Within r2SCAN, TiNb₅C₄ [C2/m] is found to have a shortest Nb–C bond length of 2.15 Å and a shortest Ti–C bond length of 2.19 Å. Within r2SCAN+rVV10, CsPbTaO4 [P21/m] is found to have a shortest Ta–O bond length of 1.80 Å, a shortest Pb–O bond length of 2.24 Å and a shortest Cs–O bond length of 2.98 Å. Within r2SCAN, NaSrFeH₆ [F4̄3m] is found to have a shortest Fe–H bond length of 1.59 Å, a shortest Na–H bond length of 2.60 Å and a shortest Sr–H bond length of 2.60 Å. Within r2SCAN, Rh₂Ge [Fm3̄m] is found to have a shortest Rh–Ge bond length of 2.47 Å. Ba₂Cu₂SbO₆ [C2/m] was studied in r2SCAN+U, where its shortest Cu–O bond length equals 1.90 Å, its shortest Sb–O bond length equals 1.99 Å and its shortest Ba–O bond length equals 2.71 Å. V₂RuB₂ [P4/mbm] was studied in r2SCAN, where its B–B nearest-neighbor distance equals 1.81 Å, its shortest V–B bond length equals 2.25 Å and its shortest Ru–B bond length equals 2.32 Å. Within r2SCAN, Mg₂PdAu [Fm3̄m] is found to have a shortest Mg–Au bond length of 2.78 Å and a shortest Mg–Pd bond length of 2.78 Å. Within r2SCAN+U, Fe₄OF₆ [P1̄] is found to have a shortest Fe–O bond length of 1.94 Å and a shortest Fe–F bond length of 1.98 Å. La₂RhIr₃Sn₄ [P4̄m2] was studied in r2SCAN, where its shortest Ir–Sn bond length equals 2.60 Å, its shortest Rh–Sn bond length equals 2.64 Å and its shortest La–Ir bond length equals 3.42 Å. Within r2SCAN, Ba₃Cu₄Al₄ [I4̄3m] is found to have a shortest Cu–Al bond length of 2.59 Å and a shortest Ba–Cu bond length of 3.28 Å. CaAgGa₂ [Cmcm] was studied in r2SCAN, where its Ga–Ga nearest-neighbor distance equals 2.57 Å, its shortest Ag–Ga bond length equals 2.76 Å and its shortest Ca–Ag bond length equals 3.06 Å. NaLi₃TiSe₄ [P4̄3m] was studied in r2SCAN+rVV10, where its shortest Ti–Se bond length equals 2.37 Å, its shortest Li–Se bond length equals 2.57 Å and its shortest Na–Se bond length equals 2.93 Å. Within r2SCAN, CaGaAl [C2/m] is found to have a shortest Ga–Al bond length of 2.64 Å and a shortest Ca–Ga bond length of 3.09 Å. Within r2SCAN+U+rVV10, Cs2CuMnBr6 [P4/nmm] is found to have a shortest Cu–Br bond length of 2.47 Å, a shortest Mn–Br bond length of 2.53 Å and a shortest Cs–Br bond length of 3.69 Å. Within r2SCAN, Y3CuSi2 [Pnma] is found to have a shortest Cu–Si bond length of 2.45 Å and a shortest Y–Cu bond length of 2.83 Å. Within r2SCAN, PmScNpO6 [P-31c] is found to have a shortest Np–O bond length of 2.06 Å, a shortest Sc–O bond length of 2.11 Å and a shortest Pm–O bond length of 2.40 Å. MgAgZn₂ [P4mm] was studied in r2SCAN, where its Zn–Zn nearest-neighbor distance equals 2.63 Å, its shortest Ag–Zn bond length equals 2.73 Å and its shortest Mg–Zn bond length equals 2.84 Å. Within r2SCAN, CoPtCuGa [F4̄3m] is found to have a shortest Co–Cu bond length of 2.57 Å, a shortest Co–Ga bond length of 2.57 Å and a shortest Pt–Cu bond length of 2.57 Å. Within r2SCAN, HfZr3C4 [Pm-3m] is found to have a shortest Hf–C bond length of 2.35 Å and a shortest Zr–C bond length of 2.35 Å. Y₃CuSe₆ [P2₁/m] was studied in r2SCAN, where its shortest Cu–Se bond length equals 2.38 Å, its Se–Se nearest-neighbor distance equals 2.50 Å and its shortest Y–Se bond length equals 2.78 Å. Y₃Fe₇Ga₂ [R3̄m] was studied in r2SCAN, where its shortest Fe–Ga bond length equals 2.52 Å, its Fe–Fe nearest-neighbor distance equals 2.54 Å, its shortest Y–Fe bond length equals 2.98 Å and its shortest Y–Ga bond length equals 3.02 Å. Within r2SCAN+rVV10, BaCaPdGa [R3m] is found to have a shortest Pd–Ga bond length of 2.56 Å, a shortest Ca–Ga bond length of 3.08 Å and a shortest Ba–Pd bond length of 3.37 Å. Li₂CeMgSe₄ [P2/m] was studied in r2SCAN, where its shortest Li–Se bond length equals 2.76 Å, its shortest Mg–Se bond length equals 2.78 Å and its shortest Ce–Se bond length equals 2.80 Å. Within r2SCAN+rVV10, Ba₂AgSb₂ [C2/m] is found to have a shortest Ag–Sb bond length of 2.74 Å and a shortest Ba–Sb bond length of 3.50 Å.